{"compound": "Sc3PtZn2 intermetallic", "space_group": "P-3m1", "method": "MS-B86bl", "unit cell volume (Z = 1) [Å³]": 110.1}
{"compound": "InZn3Se3S", "space_group": "P4/mmm", "method": "PET-OMat-S (machine-learned potential)", "cell volume V (Z = 1) [Å³]": 162.4, "volume per atom [Å³]": 20.30}
{"compound": "cobalt nickel silicide (Co3NiSi8)", "space_group": "P4/mmm", "method": "r2SCAN", "volume of the unit cell [Å³]": 149.9, "number of formula units Z": 1, "volume per atom [Å³]": 12.49}
{"compound": "YLu2Sc3Pd6 intermetallic", "space_group": "Immm", "method": "HSE12s", "unit cell volume (Z = 2) [Å³]": 467.4, "volume per atom [Å³]": 19.48}
{"compound": "half-Heusler SnPtSc", "method": "LDA", "volume of the conventional unit cell (Z = 4) [Å³]": 247.6}
{"compound": "CaNb5In4 intermetallic", "space_group": "P4/mmm", "method": "r2SCAN", "unit cell volume [Å³]": 432.2, "number of formula units Z": 2}
{"compound": "RuIrGa2", "space_group": "P4/mmm", "method": "r2SCAN", "conventional cell volume (Z = 1) [Å³]": 54.44}
{"compound": "FeNiTe2", "space_group": "P-3m1", "method": "PET-OMat-S (machine-learned potential)", "unit cell volume [Å³]": 71.10, "number of formula units Z": 1}